{"formula": "C2H7GdO8S", "sg": "P-1", "xc": "r²SCAN+rVV10", "K_0 [GPa]": 53}
{"formula": "Fe3Au2", "sg": "I4/mmm", "xc": "DFT-r2SCAN", "K_0 [GPa]": 162}
{"formula": "FeAlCrO4", "sg": "C2/c, no. 15", "xc": "r²SCAN+U", "K_0 [GPa]": 198}
{"formula": "HfVO4", "sg": "P2/c, no. 13", "xc": "DFT-r2SCAN", "K_0 [GPa]": 246}